We ran r2SCAN meta-GGA on O1 Se1 Zn2 in I-42d and found that its average electron effective mass is 0.13 mₑ.
When CaZn3SSe3 in P3m1 is calculated with DFT (PBEsol), the average electron effective mass is 0.14 mₑ.
When Ra3SrCa2Mo2O12 in P-4m2 is calculated with r2SCAN meta-GGA, the average electron effective mass is 0.95 mₑ.
When Cs1 Gd1 Te2 in P63/mmc is calculated with HSE06 hybrid DFT, the average electron effective mass is 0.43 mₑ.
When lutetium orthoaluminate (LuAlO3) in Imma is calculated with r2SCAN meta-GGA, the average electron effective mass is 0.71 mₑ.
When C9H4Cl3IO in P-1 is calculated with r2SCAN+D3(BJ)-ATM (remark: doubtful), the average electron effective mass is 2.53 mₑ.
We ran r2SCAN+rVV10 on Ca1 Cd2 Rb2 S4 in C2/m and found that its average electron effective mass is 0.31 mₑ.
We ran r2SCAN+rVV10 on carbon disulphide (CS2) in P42/mnm (remark: doubtful) and found that its average electron effective mass is 1.14 mₑ.
We ran DFT (PBEsol) on Ca2 O4 Pt1 in Cmmm and found that its average electron effective mass is 1.21 mₑ.
When Hf1 I6 Na2 in R-3 is calculated with TASK (remark: doubtful), the average electron effective mass is 2.19 mₑ.
When C5H4CaN2O5 in P21/c is calculated with r2SCAN+rVV10, the average electron effective mass is 2.90 mₑ.
We ran r2SCAN meta-GGA on potassium hexafluorotechnetate(IV) (K2TcF6) in P-3m1 and found that its average electron effective mass is 30.00 mₑ.
When C8H8OS2 in P-1 (+1.5% biaxial strain in the (001) plane) is calculated with rVV10 (remark: doubtful), the average electron effective mass is 4.35 mₑ.
We ran TASK on Ag2SiTe3 in Cc and found that its average electron effective mass is 0.17 mₑ.
We ran r2SCAN meta-GGA on K5 O4 Sc1 in Pmmn and found that its average electron effective mass is 0.56 mₑ.
When Cd2 P1 Sb3 Si2 in C2 is calculated with r2SCAN+SOC, the average electron effective mass is 0.09 mₑ.